1. CuRuP (space group F-43m): MS0 unit cell volume (Z = 4) 159.1 Å³
2. Hf8Co3Cu (space group C222): PET-OMat-S (machine-learned potential) unit cell volume 433.7 Å³, number of atoms in the cell 24, volume per atom 18.07 Å³
3. ordered WS1.5Se0.5 (space group P2/m): PBE+D3(BJ) unit cell volume (12 atoms) 216.0 Å³
4. B2 CdTm: hybrid DFT (HSE06) unit cell volume (2 atoms) 50.26 Å³
5. NbWGeSi3 (space group Cm): DFT (r2SCAN) unit cell volume (12 atoms) 172.7 Å³
6. ordered Hf1.5Ti1.5MoGa2 (space group C2/m): DFT-PBEsol unit cell volume (24 atoms) 397.3 Å³, volume per atom 16.55 Å³
7. Na2AgSn (space group F-43m): DFT-PBEsol unit cell volume (Z = 4) 347.4 Å³
8. MgSb2Te2Se2 (space group R-3m): vdW-DF-cx unit cell volume (hexagonal axes, Z = 3) 580.4 Å³
9. ordered Sn0.25Si0.75C (space group Cm): DFT (r2SCAN) unit cell volume (16 atoms) 188.5 Å³
10. LiAsF4 (space group C2/m): r2SCAN+D3(BJ) unit cell volume 147.5 Å³, number of formula units Z 2, volume per atom 12.29 Å³
11. SnScLa (space group I4/mmm): DFT-PBE unit cell volume 360.2 Å³, number of atoms in the cell 12, volume per atom 30.01 Å³
12. NbMoSn2 (space group P-1): DFT (r2SCAN) unit cell volume (Z = 20) 1678 Å³
13. Mo6CaSe2S6 (space group R-3): DFT (r2SCAN) unit cell volume (hexagonal axes, Z = 3) 867.1 Å³
14. LaKS4 (space group I-42d): DFT (r2SCAN) unit cell volume (Z = 4) 680.6 Å³
15. AlScAs2 (space group P-4m2): DFT (r2SCAN) unit cell volume (4 atoms) 102.5 Å³
16. Ga11In12Ge2P23 (space group Pmm2): r2SCANh unit cell volume (48 atoms) 1100 Å³, volume per atom 22.91 Å³